{"formula": "Ni3CoO6", "sg": "R-3", "xc": "DFT-r2SCAN", "incompressibility [GPa]": 231}
{"formula": "Ti₃P₄", "sg": "No. 62", "xc": "DFT-PBEsol", "softest optical mode frequency at q = 0 (negative if unstable) [cm⁻¹]": 47.43}
{"formula": "La10Sn4O3", "sg": "I4/mmm", "xc": "r²SCAN+rVV10", "formation energy from the elements [eV per atom]": -1.63}
{"formula": "Ti₃TaSn₂C₂", "sg": "No. 156", "xc": "DFT-r2SCAN", "mean Bader effective charge QB of Ti [e]": 1.49, "mean Bader effective charge QB of Ta [e]": 1.32, "mean Bader effective charge QB of Sn [e]": -0.82, "mean Bader effective charge QB of C [e]": -2.08}
{"formula": "LiFe₂Ge", "sg": "No. 59", "xc": "DFT-r2SCAN", "cell volume per atom [Å³ per atom]": 12.5}
{"formula": "LaCuGeN", "sg": "No. 129", "xc": "DFT-r2SCAN", "germanium 4s occupation number per atom": 1.3, "occupied Ge 4s band centre relative to EF [eV]": -8.85, "germanium 4p occupation number per atom": 2.8, "occupied Ge 4p band centre relative to EF [eV]": -3.59, "nitrogen 2p occupation number per atom": 4.0, "occupied N 2p band centre relative to EF [eV]": -3.51}
{"formula": "W5Mn", "sg": "Cmmm", "xc": "DFT-r2SCAN", "CIELAB lightness L*": 81, "a* value": 1, "colour coordinate b*": 5, "CIELAB chroma C*": 5}
{"formula": "Li₂TlVSe₄", "sg": "No. 121", "xc": "r²SCAN+rVV10 shifted to the HSE06 gap", "static index of refraction (electronic only)": 2.94, "ion-clamped dielectric constant": 8.66, "refractive index at a wavelength of 589 nm": 2.98, "zero-frequency electronic birefringence Δn(0)": 0.110, "birefringence (λ = 589 nm)": 0.139, "photon energy hν at the 1 per micron onset of direct absorption [eV]": 1.45}
{"formula": "Ba₃Fe₂HfO₉", "sg": "No. 164", "xc": "r²SCAN+U", "minimum Fe–O interatomic distance [angstrom]": 1.96, "minimum Hf–O interatomic distance [angstrom]": 2.08, "minimum Ba–O interatomic distance [angstrom]": 2.80}
{"formula": "Y₆P₅Se", "sg": "No. 12", "case": "(131) surface, Y₆P₅Se-terminated, with Y₆P₅Se beneath", "xc": "DFT-r2SCAN", "specific surface energy [J m-2]": 0.79}
{"formula": "CuAuGa₄", "sg": "No. 123", "xc": "DFT-r2SCAN", "average Cu vibrational frequency ωav [cm⁻¹]": 168, "average Au vibrational frequency ωav [cm⁻¹]": 87, "average Ga vibrational frequency ωav [cm⁻¹]": 137}
{"formula": "RhSbSe", "sg": "No. 31", "xc": "DFT-HSE06", "calculated smallest valence-to-conduction band separation at the same k-point [eV]": 1.26, "calculated band-gap energy (incl. SOC) [eV]": 0.00}
{"formula": "LaAl₂GaN₄", "sg": "No. 25", "xc": "DFT-PBEsol", "speed of sound (shear waves, polycrystal) [km s⁻¹]": 3.257, "elastic Debye temperature θD [K]": 465.5}
{"formula": "Sc₃Ru₃SiP₂", "sg": "No. 189", "xc": "DFT-r2SCAN", "G [GPa]": 107, "Young modulus [GPa]": 268, "Poisson's ratio (μ)": 0.25, "theoretical density [g/cm³]": 6.47, "bulk modulus under hydrostatic loading [GPa]": 181, "universal anisotropy factor AU": 0.02}
{"formula": "a-Si₀.₅₉Al₀.₂₂B₀.₁₉O₀.₇₃₅N₀.₇₀₆", "xc": "r²SCAN with HSE06's shift", "remark": "a learned potential made the glass", "calculated optical band gap (Tauc) [eV]": 5.214, "refractive index (633 nm)": 1.764}
{"formula": "KY3F10-type KYb₃F₁₀", "xc": "DFT-r2SCAN", "μ_0M_s [T]": 0.19}